Within PBE+U, Fe3Zn2Ag5O10 [C2/m, #12] is found to have a total magnetic moment of 4.02 μB per formula unit.
GaPu [P4/mmm, #123] was studied in DFT-PBEsol (remark: not the ground state), where its total magnetic moment equals 5.25 μB per formula unit.
Within r²SCAN+rVV10, AgYBaSe3 [Cmcm, #63] is found to have a total magnetic moment of 0.00 μB per formula unit.
Within DFT-r2SCAN, GaY3O6 [P21/m, #11] is found to have a total magnetic moment of 0.00 μB per formula unit.